First-principles data

PBEsol predicts that InGa3P2Sb2 (space group P-4m2) has an E_form of -0.17 eV per atom.
PBEsol gives AuPd4 (space group I4/mmm) a stiffness matrix element C33 of 232.5 GPa, a stiffness matrix element C44 of 77.35 GPa, a Poisson's ratio ν_H in the Hill approximation of 0.384, a longitudinal acoustic velocity (polycrystalline average) of 4.389 km/s, a transverse elastic wave velocity in the polycrystal of 1.908 km/s and a Debye temperature from elastic wave velocities of 259.9 K.
r2SCAN predicts that Nb3SiC (space group Cmcm) has a Nb RMS displacement per axis at 0 K of 0.032 angstrom, a Si RMS displacement per axis at 0 K of 0.044 angstrom and a C RMS displacement per axis at 0 K of 0.052 angstrom.
r2SCAN with HSE06 band edges gives the indium arsenide (100)–niobium diboride interface (remark: this method failed a lab check: a barrier's change between two contacts on one III–V crystal; this method failed a lab check: a barrier's change between two nitrides or other such compounds on Si or Ge) an electron Schottky barrier of -0.55 eV and a hole Schottky barrier of 0.80 eV.